Calculated properties

* Si: the Si(001) surface with 3 F added, structure 7a5adc: PBEsol net change in energy since the start -1.60 eV